We ran r²SCAN+rVV10 on Mg2MnSe3 (Imm2) (evaluated at temperature T = 300 K) and found that its median free path (heat carriers) is 150 nm, its median speed (heat carriers) is 2.3 km/s and its median lifetime (heat carriers) is 61 ps. We ran r²SCAN+rVV10 on CsPO2S (P-1) (evaluated at temperature T = 300 K) and found that its median free path (heat carriers) is 9.4 nm, its median speed (heat carriers) is 1.5 km/s and its median lifetime (heat carriers) is 5.6 ps. We ran r²SCAN on LiSr2NH2 (Pnma) (evaluated at temperature T = 300 K) and found that its median free path (heat carriers) is 34 nm, its median speed (heat carriers) is 2.5 km/s and its median lifetime (heat carriers) is 12 ps. When LaInS3 (P21/m) (at 300 K) is calculated with r²SCAN+rVV10, the median free path (heat carriers) is 26 nm, the median speed (heat carriers) is 2.1 km/s and the median lifetime (heat carriers) is 13 ps.